[MS2] TiTa2V3C3 (P3m1), N-on-C substitution (site 2 of 3), 16.7% N-doped: density of states within about 0.4 eV of the Fermi level = 0.498 states/eV per atom
[r²SCAN+rVV10] ordered CaTe0.2Se0.8 (I4/m): vibrational free energy (50 K) = 27 meV/atom, vibrational free energy (100 K) = 23 meV/atom, vibrational free energy (200 K) = 2 meV/atom, vibrational free energy (298 K) = -30 meV/atom, vibrational free energy (600 K) = -171 meV/atom, vibrational free energy (1000 K) = -418 meV/atom
[r²SCAN+rVV10] HgCdBr3 (C2/m): electron mass (at 17° from a) = 1.2 m_e, electron mass (along b) = 1.3 m_e, electron mass (at 17° from the normal to the ab plane) = 14 m_e
[r2SCAN meta-GGA] Zr2TiPdN (P4/mmm): plasma frequency = 3.96 eV, rms Fermi velocity = 3.71 ×10⁵ m/s, resistivity times mean free path = 13.0 ×10⁻¹⁶ Ω m², lowest plasma frequency = 3.91 eV, highest plasma frequency = 4.05 eV, resistivity times mean free path along best axis = 11.3 ×10⁻¹⁶ Ω m²
[r²SCAN+rVV10] Ba2PdAgSb2 (P-6m2): field gradient Vzz (Ba) = -3.24 ×10²¹ V/m², field gradient's asymmetry (Ba) = 0.00, quadrupole coupling size (Ba) = 18.5 MHz, highest NQR line (Ba) = 9.26 MHz, field gradient Vzz (Pd) = 4.69 ×10²¹ V/m², field gradient's asymmetry (Pd) = 0.00
[PBEsol+DMFT at 600 K with a fixed double counting, paramagnetic] ScNb3Fe8 (P-3m1): paramagnet's gap by DMFT = 0.0 eV, mass enhancement by DMFT = 2.01, electronic heat capacity coefficient γ by DMFT, per formula unit = 98.9 mJ/(mol K²), largest instantaneous local moment along one axis by DMFT = 2.03 μB, paramagnet's largest lasting local moment along one axis by DMFT = 0.92 μB
[r2SCAN meta-GGA] Sr12Au5N2 (C2/m): states at the Fermi level per eV per atom of its element (Sr 4d) = 0.36, states at the Fermi level per eV per atom of its element (Au 5d) = 0.018, states at the Fermi level per eV per atom of its element (N 2p) = 0.16
[r2SCAN meta-GGA] Sr2ZnF6 (Cmce), (011) surface, ending in ZnF2 (out of Zn2F6) over half a plane of Sr, 3 F, half a plane of Sr and Zn2F6, from the bulk band edges: surface electron affinity = 1.13 eV
[r2SCAN meta-GGA] Sr3Ni4In2 (C2/m): absorption of a small sphere in water (400 to 700 nm) = 25 μm²/μm³, absorption of a small sphere in water (700 to 1350 nm) = 6.8 μm²/μm³
[r2SCAN meta-GGA] CeHf7O16 (P1): nearest neighbours (Hf–O) = 2.00 Å, nearest neighbours (Ce–O) = 2.13 Å
[r²SCAN with HSE06 band edges] NaBa3TaO6 (R-3c), Na vacancy (remark: further charges may be stable): transition level above valence band (0/-1) = 0.94 eV, transition level below conduction band (0/-1) = 3.98 eV
[r2SCAN meta-GGA] CaHfO3 (P4/mbm): energy above hull = 71 meV/atom, cohesive energy = 6.98 eV/atom, density = 6.83 g/cm³, formation energy with spin-orbit coupling = -3.581 eV/atom [observed: CaHfO3 (Pnma): formation enthalpy -433 kcal/mol (298 K)]
[HSE06 with spin-orbit coupling] BiInS2 (P2_1/m): narrowing of HSE06's band gap by spin-orbit coupling = 0.00 eV
[r2SCAN meta-GGA] ScHfZn3 (Cmcm): unscreened plasma energy of free electrons = 3.90 eV, least unscreened plasma energy over polarisations = 2.22 eV, lowest plasmon = 14.49 eV, plasmonic quality −ε1/ε2 at 633 nm = 0.36, sunlight absorbed by an opaque piece = 42 %, daylight through a 10 nm film = 38 %
[r2SCAN meta-GGA] NaScIn2Br6 (R3): r2SCAN gap without the coupling = 2.74 eV
[r2SCAN meta-GGA] La2Ir3Sn5 (Cmc21): states at Fermi level with spin-orbit coupling = 0.51 per eV per atom